Calculated properties

At the the Boltzmann equation for a metal (r2SCAN, scaled by Ziman's formula, with PBEsol's spin-orbit correction) level, Cd2Hg (I4/mmm) shows a phonon-limited resistivity at 77 K by Ziman's formula of 3.76 μΩ cm.